Formula & Symmetry & Method & Result \\
\hline
La₃LuSe₆ & Pnnm & SCAN & ΔHf -2.25 eV per atom \\
Y2GaSi2 & Immm & r2SCAN & shear elastic modulus 53.3 GPa; Young's modulus of elasticity 132 GPa; Poisson's ratio σ 0.24; ρ 4.93 g cm⁻³; bulk modulus B 83.4 GPa; universal elastic anisotropy index 0.38 \\
NiCu4Al5 & C2/m & r2SCAN & dip position in the reflection spectrum 600 nm; dip reflectivity R_dip 46 % \\
NaLaPd₂In₄ & Amm2 & r2SCAN & interband contribution to ε2 at 0.5 eV 72; interband contribution to ε2 at 0.75 eV 51; interband contribution to ε2 at 1 eV 35; interband contribution to ε2 at 1.25 eV 29; interband contribution to ε2 at 1.5 eV 23; interband contribution to ε2 at 2 eV 17 \\
hexagonal YCu₅(10-10) on a scheelite CaWO₄(101) substrate & - & r2SCAN+rVV10 & shortest interatomic distance across the interface 2.23 angstrom; interface dipole 1.55 eV \\
CaNi6Ge4 & P-6m2 & r2SCAN & real part of the dielectric constant at a wavelength of 633 nm -2.0; imaginary part of the dielectric function at 633 nm 21 \\
NaTl2Al3F12 & R-3m & r2SCAN & m* of holes parallel to the (001) plane 21 m0; hole mass parallel to the c-axis 12 m0 \\
In2MnHfTiS6 & C2 & r2SCAN & ρ 4.662 g cm⁻³; average distance from each atom to its closest neighbor 2.580 angstrom; unit-cell edge length a 6.261 angstrom; b 10.87 angstrom; c-axis length 7.628 angstrom; ∠(a, c) of the conventional cell 105.3 degrees \\